Computed values

cubic VMn (Pm-3m, cubic)
functional: r²SCAN
net moment: 0.21 μB/formula unit

rhombohedral lead orthovanadate (R-3m, rhombohedral)
functional: r²SCAN
net moment: 0.00 μB/formula unit

rhombohedral Tl2Cu3(AsF6)F6 (R-3m, rhombohedral)
functional: r2SCAN+rVV10
net moment: 2.00 μB/formula unit

hexagonal GdMnPb (P6_3/mmc, hexagonal)
functional: GGA-PBE
remark: not the ground state
net moment: 10.61 μB/formula unit